When BiSnF<sub>7</sub> (space group No. 14) is calculated with hybrid DFT (HSE06), the calculated band gap is 5.5 eV.

We ran r2SCANh on InNbO<sub>3</sub> (space group No. 160) and found that its calculated band gap is 0.7 eV.

We ran r2SCAN + spin-orbit coupling on CaYCuSe2S (space group Cmcm) and found that its undoped Seebeck coefficient (600 K) is -342 μV/K and its undoped Seebeck coefficient (900 K) is -280 μV/K.

We ran DFT (r2SCAN) on Rb2BO2(OH) (space group Pnma) and found that its mean Bader charge (Rb) is 0.86 e, its mean Bader charge (H) is 0.61 e, its mean Bader charge (B) is 2.38 e and its mean Bader charge (O) is -1.57 e.